{"formula": "Al2Zn2Ag5Ru6Ge3", "sg": "P4/mmm", "xc": "r2SCAN", "ΔHf [eV atom⁻¹]": -0.26}
{"formula": "Al2Mg2Te5", "sg": "P-3m1", "xc": "r²SCAN+SOC", "valence-band spin splitting [meV]": 0.00, "spin-splitting parameter α of the valence band [eV Å]": 0.00, "spin splitting of the conduction band [meV]": 0.00, "conduction band spin splitting parameter αc [eV Å]": 0.00}
{"formula": "CaAu2Sn3", "sg": "C2/m", "xc": "r2SCAN", "per-atom electron population of the occupied Au(5d) states": 9.6, "gold 5d band centre (filled states only, Fermi level at zero) [eV]": -5.12, "per-atom electron population of the occupied Sn(5s) states": 1.7, "tin 5s band centre (filled states only, Fermi level at zero) [eV]": -7.15, "per-atom electron population of the occupied Sn(5p) states": 2.8, "tin 5p band centre (filled states only, Fermi level at zero) [eV]": -3.20}
{"formula": "Al2Pd", "sg": "Fm-3m", "xc": "HSE06", "N(E) within ~0.2 eV of EF [states/eV per atom]": 0.319, "mean Fermi speed [10⁵ m/s]": 12.89}
{"formula": "ordered Ga0.5Al0.5P", "sg": "I-42d", "xc": "r2SCAN", "remark": "signs depend on the cell's orientation", "electro-optic coefficient r41 [pm/V]": -1.12, "electro-optic coefficient r63 [pm/V]": -1.12}
{"formula": "PdMo", "sg": "R-3m", "xc": "MEAM (force field)", "relative energy vs. the Pmma polymorph [meV per atom]": 20.86}
{"formula": "Te2SbAsCl2", "sg": "Cm", "xc": "PBEsol+D3(BJ)", "conduction-band effective mass [m0]": 0.24}
{"formula": "Pu3O5N", "sg": "C2/c", "xc": "r2SCAN", "magnetic polarization J [T]": 1.10, "P(EF) [%]": 100}
{"formula": "molybdenum trioxide", "sg": "Pc", "xc": "r2SCAN", "remark": "signs depend on the cell's orientation", "electronic contribution to the Pockels coefficient r33 [pm/V]": -7.01, "electronic contribution to the Pockels coefficient r62 [pm/V]": -4.90, "electronic contribution to the Pockels coefficient r11 [pm/V]": -6.26, "electronic contribution to the Pockels coefficient r21 [pm/V]": -4.07, "electronic contribution to the Pockels coefficient r31 [pm/V]": -0.44, "electronic contribution to the Pockels coefficient r23 [pm/V]": -0.36}
{"formula": "AuBa3", "sg": "Pnma", "xc": "r2SCAN", "on-site magnetic moment m_Au [Bohr magnetons]": 0.04}
{"formula": "AcThPt2", "sg": "R-3m", "xc": "r2SCAN", "DOS at EF with SOC [per eV per atom]": 0.40}
{"formula": "MoS2O8", "sg": "P-1", "xc": "r²SCAN+U+rVV10", "electron effective mass at 4° from the b axis [m0]": 5.0, "electron effective mass at 5° from the a axis [m0]": 5.5}